DFT results

ZnAu₄Ac₂Si₃ (P4̄m2) / r2SCAN / Ac 6d orbital occupancy per atom 2.5 / mean energy of the filled actinium 6d states measured from the Fermi level -3.15 eV / Ac 5f orbital occupancy per atom 0.5 / mean energy of the filled actinium 5f states measured from the Fermi level -3.60 eV / Au 5d orbital occupancy per atom 9.5 / mean energy of the filled gold 5d states measured from the Fermi level -5.42 eV
NiZnP₂O₇ (P1̄) / r2SCAN+U / Zn 3d orbital occupancy per atom 10 / occupied Zn 3d band centre relative to the VBM -4.44 eV / Ni 3d orbital occupancy per atom 8.2 / occupied Ni 3d band centre relative to the VBM -2.19 eV / P 3p orbital occupancy per atom 1.1 / occupied P 3p band centre relative to the VBM -5.69 eV
IrV₃Nb₂ (P6₃/mmc) / r2SCAN / Nb 4d orbital occupancy per atom 4.2 / mean energy of the filled niobium 4d states measured from the Fermi level -2.13 eV / V 3d orbital occupancy per atom 3.9 / mean energy of the filled vanadium 3d states measured from the Fermi level -1.76 eV / Ir 5d orbital occupancy per atom 7.8 / mean energy of the filled iridium 5d states measured from the Fermi level -3.96 eV
In₃Au₄MgBa₂ (P4̄m2) / r2SCAN / Ba 5p orbital occupancy per atom 6.0 / mean energy of the filled barium 5p states measured from the Fermi level -13.88 eV / Au 5d orbital occupancy per atom 9.7 / mean energy of the filled gold 5d states measured from the Fermi level -4.71 eV / In 5s orbital occupancy per atom 1.5 / mean energy of the filled indium 5s states measured from the Fermi level -5.45 eV